ordered HfSe0.5S1.5 (space group P-3m1) (300 K) was studied in r2SCAN+rVV10, where its intragranular κ_lat along the a axis (grain size 100 nm) equals 6.2 W/(m·K), its intragranular κ_lat along the b axis (grain size 100 nm) equals 6.2 W/(m·K) and its κL ∥ c (within one 100 nm grain) equals 1.1 W/(m·K).

MnCeAsO (space group P4/nmm) (600 K) was studied in DFT (r2SCAN), where its intragranular κ_lat along the a axis (grain size 100 nm) equals 3.9 W/(m·K), its intragranular κ_lat along the b axis (grain size 100 nm) equals 3.9 W/(m·K) and its κL ∥ c (within one 100 nm grain) equals 0.97 W/(m·K).

Within DFT (r2SCAN), Rh2CaO4 (space group Pnma) (600 K) is found to have an intragranular κ_lat along the a axis (grain size 100 nm) of 2.8 W/(m·K), an intragranular κ_lat along the b axis (grain size 100 nm) of 8.2 W/(m·K) and a κL ∥ c (within one 100 nm grain) of 3.6 W/(m·K).

GaPSe2S2 (space group P1) (300 K) was studied in r2SCAN+rVV10, where its intragranular κ_lat along the a axis (grain size 100 nm) equals 2.9 W/(m·K), its intragranular κ_lat along the b axis (grain size 100 nm) equals 2.8 W/(m·K) and its κL ∥ c (within one 100 nm grain) equals 3.5 W/(m·K).

BiLaO2Se (space group P2_1/m) (300 K) was studied in DFT (r2SCAN), where its intragranular κ_lat along the a axis (grain size 100 nm) equals 1.2 W/(m·K), its intragranular κ_lat along the b axis (grain size 100 nm) equals 3.4 W/(m·K) and its κL ∥ c (within one 100 nm grain) equals 2.2 W/(m·K).

Within DFT (r2SCAN), SrMgSi (space group Pnma) (at 300 K) is found to have an intragranular κ_lat along the a axis (grain size 100 nm) of 2.3 W/(m·K), an intragranular κ_lat along the b axis (grain size 100 nm) of 2.9 W/(m·K) and a κL ∥ c (within one 100 nm grain) of 2.0 W/(m·K).

Within r2SCAN+U, CrAgF6 (space group P-1) (300 K) is found to have an intragranular κ_lat along the a axis (grain size 100 nm) of 2.9 W/(m·K), an intragranular κ_lat along the b axis (grain size 100 nm) of 2.1 W/(m·K) and a κL ∥ c (within one 100 nm grain) of 3.4 W/(m·K).

Within r2SCAN+U, inverse spinel copper cobaltite (space group Imma) (300 K) is found to have an intragranular κ_lat along the a axis (grain size 100 nm) of 19 W/(m·K), an intragranular κ_lat along the b axis (grain size 100 nm) of 16 W/(m·K) and a κL ∥ c (within one 100 nm grain) of 16 W/(m·K).

Ag2CaO4 (space group I4_1/a) (600 K) was studied in DFT (r2SCAN), where its intragranular κ_lat along the a axis (grain size 100 nm) equals 3.8 W/(m·K), its intragranular κ_lat along the b axis (grain size 100 nm) equals 3.8 W/(m·K) and its κL ∥ c (within one 100 nm grain) equals 4.6 W/(m·K).

Within DFT (r2SCAN), Sm2O2Se (space group P-3m1) (600 K) is found to have an intragranular κ_lat along the a axis (grain size 100 nm) of 5.5 W/(m·K), an intragranular κ_lat along the b axis (grain size 100 nm) of 5.5 W/(m·K) and a κL ∥ c (within one 100 nm grain) of 3.5 W/(m·K).

Within r2SCAN+rVV10, ordered Sn0.25Ge0.75S (space group Pm) (600 K) is found to have an intragranular κ_lat along the a axis (grain size 100 nm) of 1.0 W/(m·K), an intragranular κ_lat along the b axis (grain size 100 nm) of 2.9 W/(m·K) and a κL ∥ c (within one 100 nm grain) of 0.57 W/(m·K).

tetragonal spinel copper chromite (300 K) was studied in r2SCAN+U, where its intragranular κ_lat along the a axis (grain size 100 nm) equals 4.6 W/(m·K), its intragranular κ_lat along the b axis (grain size 100 nm) equals 4.6 W/(m·K) and its κL ∥ c (within one 100 nm grain) equals 3.8 W/(m·K).

CrMnZnS4 (space group Imma) (300 K) was studied in DFT (r2SCAN) (remark: metallic, and in good metals electrons carry most of the heat; the lattice part leaves out scattering by electrons, so may be too high), where its intragranular κ_lat along the a axis (grain size 100 nm) equals 4.3 W/(m·K), its intragranular κ_lat along the b axis (grain size 100 nm) equals 5.4 W/(m·K) and its κL ∥ c (within one 100 nm grain) equals 4.6 W/(m·K).

alpha-yttrium disilicate (300 K) was studied in DFT (r2SCAN), where its intragranular κ_lat along the a axis (grain size 100 nm) equals 2.0 W/(m·K), its intragranular κ_lat along the b axis (grain size 100 nm) equals 2.0 W/(m·K) and its κL ∥ c (within one 100 nm grain) equals 1.6 W/(m·K).

Within DFT (r2SCAN), ZrHf2Ca3N6 (space group C2/m) (300 K) is found to have an intragranular κ_lat along the a axis (grain size 100 nm) of 7.4 W/(m·K), an intragranular κ_lat along the b axis (grain size 100 nm) of 7.1 W/(m·K) and a κL ∥ c (within one 100 nm grain) of 4.0 W/(m·K).

AlScZn3O6 (space group R3m) (300 K) was studied in DFT (r2SCAN), where its intragranular κ_lat along the a axis (grain size 100 nm) equals 16 W/(m·K), its intragranular κ_lat along the b axis (grain size 100 nm) equals 16 W/(m·K) and its κL ∥ c (within one 100 nm grain) equals 3.9 W/(m·K).

Within DFT (r2SCAN), MoZnN2 (space group P6_3/mmc) (300 K) is found to have an intragranular κ_lat along the a axis (grain size 100 nm) of 16 W/(m·K), an intragranular κ_lat along the b axis (grain size 100 nm) of 16 W/(m·K) and a κL ∥ c (within one 100 nm grain) of 4.2 W/(m·K).

AgNa2P2O7 (space group C2/c) (300 K) was studied in DFT (r2SCAN), where its intragranular κ_lat along the a axis (grain size 100 nm) equals 1.3 W/(m·K), its intragranular κ_lat along the b axis (grain size 100 nm) equals 1.1 W/(m·K) and its κL ∥ c (within one 100 nm grain) equals 1.5 W/(m·K).

Within DFT (r2SCAN), HfZnCu2S4 (space group I-42m) (300 K) is found to have an intragranular κ_lat along the a axis (grain size 100 nm) of 2.4 W/(m·K), an intragranular κ_lat along the b axis (grain size 100 nm) of 2.4 W/(m·K) and a κL ∥ c (within one 100 nm grain) of 2.1 W/(m·K).

Pb2BO3Br (space group P321) (300 K) was studied in DFT (r2SCAN), where its intragranular κ_lat along the a axis (grain size 100 nm) equals 0.97 W/(m·K), its intragranular κ_lat along the b axis (grain size 100 nm) equals 0.97 W/(m·K) and its κL ∥ c (within one 100 nm grain) equals 0.50 W/(m·K).

Within r2SCAN+rVV10, GaZn2AgTe4 (space group I-42m) (300 K) is found to have an intragranular κ_lat along the a axis (grain size 100 nm) of 2.3 W/(m·K), an intragranular κ_lat along the b axis (grain size 100 nm) of 2.3 W/(m·K) and a κL ∥ c (within one 100 nm grain) of 1.9 W/(m·K).

PtSe2O5 (space group C2/c) (at 300 K) was studied in r2SCAN+rVV10, where its intragranular κ_lat along the a axis (grain size 100 nm) equals 1.6 W/(m·K), its intragranular κ_lat along the b axis (grain size 100 nm) equals 2.5 W/(m·K) and its κL ∥ c (within one 100 nm grain) equals 4.2 W/(m·K).

huntite-type thulium aluminum borate (600 K) was studied in DFT (r2SCAN), where its intragranular κ_lat along the a axis (grain size 100 nm) equals 4.6 W/(m·K), its intragranular κ_lat along the b axis (grain size 100 nm) equals 4.6 W/(m·K) and its κL ∥ c (within one 100 nm grain) equals 4.2 W/(m·K).

Within r2SCAN+U, YBiFe2O6 (space group R3) (at 300 K) is found to have an intragranular κ_lat along the a axis (grain size 100 nm) of 2.6 W/(m·K), an intragranular κ_lat along the b axis (grain size 100 nm) of 2.6 W/(m·K) and a κL ∥ c (within one 100 nm grain) of 2.2 W/(m·K).

Ba2Ge (space group Pnma) (at 600 K) was studied in DFT (r2SCAN), where its intragranular κ_lat along the a axis (grain size 100 nm) equals 0.42 W/(m·K), its intragranular κ_lat along the b axis (grain size 100 nm) equals 0.42 W/(m·K) and its κL ∥ c (within one 100 nm grain) equals 0.43 W/(m·K).

Ga2Ca5N4 (space group Cmce) (300 K) was studied in DFT (r2SCAN) (remark: metallic, and in good metals electrons carry most of the heat; the lattice part leaves out scattering by electrons, so may be too high), where its intragranular κ_lat along the a axis (grain size 100 nm) equals 3.3 W/(m·K), its intragranular κ_lat along the b axis (grain size 100 nm) equals 3.4 W/(m·K) and its κL ∥ c (within one 100 nm grain) equals 2.7 W/(m·K).

layered lithium chromium oxide (space group R-3m) (300 K) was studied in r2SCAN+U, where its intragranular κ_lat along the a axis (grain size 100 nm) equals 16 W/(m·K), its intragranular κ_lat along the b axis (grain size 100 nm) equals 16 W/(m·K) and its κL ∥ c (within one 100 nm grain) equals 4.3 W/(m·K).

IrNiAgF6 (space group P-31c) (300 K) was studied in r2SCAN+U, where its intragranular κ_lat along the a axis (grain size 100 nm) equals 2.2 W/(m·K), its intragranular κ_lat along the b axis (grain size 100 nm) equals 2.2 W/(m·K) and its κL ∥ c (within one 100 nm grain) equals 0.78 W/(m·K).

Within DFT (r2SCAN), SrSc2Si3O10 (space group P21/m) (at 300 K) is found to have an intragranular κ_lat along the a axis (grain size 100 nm) of 4.1 W/(m·K), an intragranular κ_lat along the b axis (grain size 100 nm) of 3.4 W/(m·K) and a κL ∥ c (within one 100 nm grain) of 3.9 W/(m·K).

MnSrSbO6 (space group P312) (600 K) was studied in r2SCAN+U, where its intragranular κ_lat along the a axis (grain size 100 nm) equals 1.6 W/(m·K), its intragranular κ_lat along the b axis (grain size 100 nm) equals 1.6 W/(m·K) and its κL ∥ c (within one 100 nm grain) equals 1.1 W/(m·K).

CaAl9ZrO15(BO3) (space group P63/m) (at 600 K) was studied in DFT (r2SCAN), where its intragranular κ_lat along the a axis (grain size 100 nm) equals 2.9 W/(m·K), its intragranular κ_lat along the b axis (grain size 100 nm) equals 2.9 W/(m·K) and its κL ∥ c (within one 100 nm grain) equals 4.5 W/(m·K).

CrEuO4 (space group I4_1/amd) (300 K) was studied in DFT (r2SCAN), where its intragranular κ_lat along the a axis (grain size 100 nm) equals 3.8 W/(m·K), its intragranular κ_lat along the b axis (grain size 100 nm) equals 3.8 W/(m·K) and its κL ∥ c (within one 100 nm grain) equals 4.4 W/(m·K).